Calculated properties

- Rb4Mg3H10 (Cmce), at 300 K: DFT (r2SCAN) lattice contribution to the thermal conductivity along a within one grain of size 100 nm 1.8 W m-1 K-1, b-axis lattice thermal conductivity of a single 100 nm grain 1.0 W m-1 K-1, c-axis lattice thermal conductivity of a single 100 nm grain 1.1 W m-1 K-1
- CsTmZnSe3 (Cmcm), at 300 K: r²SCAN+rVV10 lattice contribution to the thermal conductivity along a within one grain of size 100 nm 2.1 W m-1 K-1, b-axis lattice thermal conductivity of a single 100 nm grain 0.52 W m-1 K-1, c-axis lattice thermal conductivity of a single 100 nm grain 1.2 W m-1 K-1